Computed values

crystal; symmetry; case; method; remark; result
ZnSnAs₂ (110)/KI (110) stack; -; -; r²SCAN+rVV10; -; "work per unit area to separate the interface into two free surfaces 0.28 J/m^2; shortest nearest-neighbour distance across the interface 2.96 angstrom; dipole potential step across the interface 1.33 eV"
CaCu₂O₄; I4₁/a, tetragonal; -; AMSET (on r²SCAN+U's bands); -; "electron mobility (μe) in the PD 20.5 cm²/Vs; mobility μp of holes in the photodiode material 4.3 cm²/Vs"
InPrS₂; R-3m, rhombohedral; -; HSE06 hybrid DFT; 4f levels left out; calculated energy gap 1.52 eV
Ba6SnNb4O18; R-3m; at 300 K; r2SCAN meta-GGA; -; "lattice contribution to the thermal conductivity parallel to a 3.3 W m⁻¹ K⁻¹; b-axis lattice thermal conductivity 3.3 W m⁻¹ K⁻¹; phonon thermal conductivity parallel to c 2.2 W m⁻¹ K⁻¹"
Zn0.8125Mg0.1875O–Zn0.9375Cd0.0625O heterointerface, coherently strained to (0001)-oriented Zn0.9375Cd0.0625O; -; -; HSE06+SOC; -; "CBM of Zn0.9375Cd0.0625O relative to Zn0.8125Mg0.1875O -0.396 eV; calculated band gap of Zn0.8125Mg0.1875O 2.865 eV; calculated band gap of Zn0.9375Cd0.0625O 2.293 eV"
Pt3GeBi2; Cmcm; -; r2SCAN meta-GGA; -; density of states at the Fermi energy including spin-orbit interaction 0.39 per eV per atom
monoclinic Al₃B₄O₁₂Pr; -; -; r2SCAN meta-GGA; -; "dω_max/dP 5.2 cm-1/GPa; mode gamma of the highest-energy phonon 0.69; minimum of −∂ln ωi/∂ln V over modes with ωi ≥ 50 cm-1 -6.3; bulk modulus (K) 187 GPa"
CaPtAuAl5; Imm2; -; r2SCAN meta-GGA; -; mean atomic volume 18.5 Å3/atom